RbNa2BO3 (Pmmn), at 300 K / r²SCAN / heat-carrier mean free path (median): 7.8 nm / median v_g (heat carriers): 2.4 km/s / median relaxation time of heat-carrying phonons: 3.6 ps